| Formula | Symmetry | System | Method | Result |
|---|---|---|---|---|
| Zn4CdMgO6 | P3, No. 143 | Al_Zn center (site 1 of 2), 1 in 12 | r2SCAN | cell parameter a 5.706 Å; unit-cell parameter c 5.289 Å; ⟨d⟩ from the doped site to its 4 NNs 1.802 Å; lattice volume change on a per-atom basis -0.142 % |
| Nb3Bi5O15 | Pnc2, No. 30 | - | HSE06+D3 | calculated VBM–CBM gap 2.7 eV |
| Sb2SeS2 | Pnma | - | HSE06 + spin-orbit coupling | intrinsic Seebeck coefficient along the a axis at 600 K 404 μV K⁻¹; intrinsic Seebeck coefficient along the a axis at 900 K 265 μV K⁻¹; thermopower S (undoped, b direction, 600 K) -49 μV K⁻¹; thermopower S (undoped, b direction, 900 K) -101 μV K⁻¹; thermoelectric power of the undoped crystal parallel to the c axis at 600 K 295 μV K⁻¹; thermoelectric power of the undoped crystal parallel to the c axis at 900 K 142 μV K⁻¹ |
| Sb3Se2 | R-3m, No. 166 | - | PET-OMat-S (machine-learned potential) | lowest zone-center optical phonon frequency (negative if imaginary) 49.81 1/cm |